Calculated properties

Ta2V3Si (R-3m) / r²SCAN / quadrupole coupling size (V) 1.99 MHz / highest NQR line (V) 0.427 MHz / field gradient Vzz (Si) -3.94 ×10²¹ V/m² / field gradient's asymmetry (Si) 0.00
Ba2PtAu6Zn (C2/m) / r²SCAN / quadrupole coupling size (Zn) 21.5 MHz / highest NQR line (Zn) 6.41 MHz
CoNiIr (Imm2) / r²SCAN / quadrupole coupling size (Ni) 9.26 MHz / highest NQR line (Ni) 4.64 MHz
Ba2CuGa7 (P-4m2) / r²SCAN / quadrupole coupling size (Cu) 8.47 MHz / highest NQR line (Cu) 4.23 MHz
K2SrV4O12 (P4/nbm) / r²SCAN / quadrupole coupling size (Sr) 7.89 MHz / highest NQR line (Sr) 1.32 MHz / field gradient Vzz (V) -4.38 ×10²¹ V/m² / field gradient's asymmetry (V) 0.48 / quadrupole coupling size (V) 5.51 MHz / highest NQR line (V) 1.15 MHz
C7H5Cl2NS (P21/c) / r2SCAN+rVV10 / quadrupole coupling size (S) 31.3 MHz / highest NQR line (S) 16.9 MHz
Ga2GeBi (I-42d) / r2SCAN+rVV10 / quadrupole coupling size (Ge) 6.31 MHz / highest NQR line (Ge) 1.05 MHz / field gradient Vzz (Bi) 3.85 ×10²¹ V/m² / field gradient's asymmetry (Bi) 0.00 / quadrupole coupling size (Bi) 39.3 MHz / highest NQR line (Bi) 6.54 MHz
Co(O2)F2 (P2/c) / r2SCAN+U+rVV10 / quadrupole coupling size (O) 8.85 MHz / highest NQR line (O) 2.66 MHz / field gradient Vzz (F) -3.85 ×10²¹ V/m² / field gradient's asymmetry (F) 0.02
CsRb2Ca2F7 (I4/mmm) / r²SCAN / quadrupole coupling size (Rb) 11.3 MHz / highest NQR line (Rb) 5.63 MHz / field gradient Vzz (Ca) -0.097 ×10²¹ V/m² / field gradient's asymmetry (Ca) 0.00 / quadrupole coupling size (Ca) 0.096 MHz / highest NQR line (Ca) 0.021 MHz
CmIBr2 (C2/m) / r2SCAN+rVV10 / quadrupole coupling size (Br) 63.9 MHz / highest NQR line (Br) 32.3 MHz
MnTi3S6 (P-31c) / r²SCAN / quadrupole coupling size (S) 3.94 MHz / highest NQR line (S) 2.00 MHz
Fr2RbZrOF5 (I4mm) / r²SCAN / quadrupole coupling size (O) 2.96 MHz / highest NQR line (O) 0.889 MHz